compound & symmetry & method & remark & result \\
\hline
Pb3BiIr4O14 & No. 51 & r2SCAN & - & unit cell volume (44 atoms) 545.6 Å³ \\
Ta2NbAu & No. 123 & LDA & - & cell volume 67.96 Å³; number of formula units Z 1; volume per atom 16.99 Å³ \\
Pb2Cd2Sn2TeSe5 & No. 8 & PET-OMat-S (machine-learned potential) & - & conventional cell volume 677.9 Å³; number of atoms in the cell 24; volume per atom 28.24 Å³ \\
Au2GeSe3 & No. 36 & r2SCAN+D3(BJ) & - & unit cell volume 615.4 Å³; number of formula units Z 4; volume per atom 25.64 Å³ \\
Ba5S4Te & No. 87 & HSE06 & - & volume of the unit cell 700.0 Å³; number of formula units Z 2; volume per atom 35.00 Å³ \\
Cu2CdGeTe2Se2 & No. 42 & r2SCAN & - & volume of the unit cell 825.9 Å³; number of atoms in the cell 32 \\
Sn3GeTe3Se & No. 160 & PET-OMat-S (machine-learned potential) & - & unit-cell volume (hexagonal axes, 24 atoms) 758.3 Å³; volume per atom 31.59 Å³ \\
AgPt3Au4Al8 & No. 1 & PET-OMat-S (machine-learned potential) & - & volume of the unit cell (16 atoms) 272.4 Å³ \\
SiC & No. 44 & PBEsol & - & unit-cell volume 129.9 Å³; number of formula units Z 6 \\
Nd2O2S & No. 164 & PET-OMat-S (machine-learned potential) & - & unit-cell volume 93.93 Å³; number of atoms in the cell 5; volume per atom 18.79 Å³ \\
C10H10F6BrN2P & No. 12 & HSE06+D3 & - & unit-cell volume 709.5 Å³; number of formula units Z 2; volume per atom 11.82 Å³ \\
Cu6SnTeSe4S4 & No. 44 & r2SCAN & - & unit cell volume (Z = 2) 671.3 Å³ \\
Ti2NbMoN2 & No. 99 & BEEF-vdW & - & cell volume (Z = 1) 75.05 Å³ \\
GeSi3 & No. 156 & LDA & - & unit cell volume (4 atoms) 81.22 Å³; volume per atom 20.31 Å³ \\
Ca3N2 & No. 164 & r2SCAN & - & unit cell volume (Z = 1) 86.23 Å³ \\
zinc-blende ZnPo & - & LDA & - & volume of the conventional unit cell (8 atoms) 246.2 Å³; volume per atom 30.77 Å³ \\
InB5N3P3 & No. 156 & LDA & - & cell volume V (Z = 1) 135.1 Å³; volume per atom 11.26 Å³ \\
ZrVS4 & No. 10 & r2SCAN+D3(BJ) & - & volume of the unit cell 120.0 Å³; number of formula units Z 1 \\
Si & P43212 & SCAN+rVV10 & - & unit cell volume 216.6 Å³; number of atoms in the cell 12 \\
YLuSbTe & No. 12 & PET-OMAD-S (machine-learned potential) & - & unit cell volume (Z = 4) 447.2 Å³; volume per atom 27.95 Å³ \\
BaMg2N2 & No. 164 & PET-OMat-S+D3(BJ) (machine-learned potential) & - & conventional cell volume (5 atoms) 78.54 Å³ \\
Hf4CrAlN2 & P-6m2 & r2SCAN-L & doubtful & unit cell volume (Z = 1) 120.6 Å³ \\
Na2MnCl4 & No. 227 & PBE & - & volume of the unit cell (56 atoms) 1413 Å³ \\
CdMgSSe & Cm & PBEsol & - & unit-cell volume 404.6 Å³; number of formula units Z 4 \\